First-principles data

Calculations on the (10-10) surface of Ho2Rh12As7 (P-3) with r2SCAN yield an electron work function of 4.7 eV.
Calculations on the (100) facet of tetragonal RuRh₄Pt₄ (I4/mmm) (4.1 Å slab) with r2SCAN yield an electron work function of 4.7 eV.
Calculations on the (131) facet of orthorhombic TaW₂B (Cmcm) with r2SCAN yield an electron work function of 4.5 eV.
With r2SCAN, we obtain for the (101̄0) facet of hexagonal AgNiO₂ (P6₃/mmc) (AgO₂-terminated, with 2 Ni beneath) an electron work function of 5.4 eV.
Calculations on the (10-1) surface of Sn6S5 (C2/m) with r2SCAN+rVV10 yield an electron work function of 3.7 eV.
With HSE06, we obtain for the (112̄0) facet of trigonal BaLaPd₂Sb₂ (P3̄m1) (9.1 Å slab) an electron work function of 3.6 eV.
Calculations on the (021) facet of monoclinic Pr₆N₅ (C2/m) with r2SCAN yield an electron work function of 2.6 eV.
Calculations on the (111) facet of orthorhombic ThAl₄Si₂ (Cmmm) with r2SCAN yield an electron work function of 4.0 eV.
Calculations on the (001) facet of monoclinic CaLa₅Te₆ (C2/m) (CaLa₂-terminated, with 3 Te beneath) with r2SCAN+rVV10 yield an electron work function of 3.3 eV.
Calculations on the (110) facet of cubic TaCu₃ (Fm3̄m) with r2SCAN yield an electron work function of 4.6 eV.
With r2SCAN+rVV10, we obtain for the (001) facet of tetragonal AgCuPSe₄ (I4̄) (terminated by 2 Se, with AgCu beneath) an electron work function of 5.4 eV.
Calculations on the (041) facet of orthorhombic UAl (Cmcm) with r2SCAN yield an electron work function of 3.9 eV.
With r2SCAN, we obtain for the (111) facet of cubic Sc₆Ru₇Al₁₆ (Fm3̄m) (terminated by 3 Al, with Al beneath) an electron work function of 4.2 eV.
With r2SCAN, we obtain for the (001) facet of tetragonal YScCu₂As₄ (P4mm) (terminated by 2 As, with Y beneath) an electron work function of 5.6 eV.
With r2SCAN, we obtain for the (201̄) facet of monoclinic La₂BC (C2/m) an electron work function of 3.1 eV.
With HISS+SOC, we obtain for the (010) facet of orthorhombic WRuCu₂Al₆ (Amm2) (4.3 Å slab) an electron work function of 4.2 eV.
With r2SCAN+rVV10, we obtain for the (101̄2) facet of hexagonal BaCu₂ (P6/mmm) an electron work function of 2.7 eV.
Calculations on the (001) facet of triclinic Fe₇Al₁₂ (P1̄) (terminated by half a layer of Al, with Al and Fe beneath) with r2SCAN yield an electron work function of 4.5 eV.
Calculations on the (101̄2) facet of hexagonal Y₅Ir₃ (P6₃/mcm) with r2SCAN yield an electron work function of 3.1 eV.
With rev-vdW-DF2, we obtain for the (110) facet of tetragonal BeSnSb₂ (I4̄2d) (19.2 Å slab) (remark: doubtful) an electron work function of 4.7 eV.
With r2SCAN, we obtain for the (116) facet of tetragonal Pt₁₁Ge₆ (P4̄m2) an electron work function of 5.1 eV.
With r2SCAN+rVV10, we obtain for the (0001) facet of rhombohedral La₈Ge₃Se₅ (R3̄m) (terminated by half a layer of Se, with 4 La beneath) an electron work function of 4.0 eV.
Calculations on the (001) facet of orthorhombic Sc₃P (Pnma) (P-terminated, with 3 Sc beneath) with r2SCAN yield an electron work function of 3.4 eV.
Calculations on the (041) surface of ZrNb2C (Cmmm) with r2SCAN+rVV10 yield an electron work function of 3.2 eV.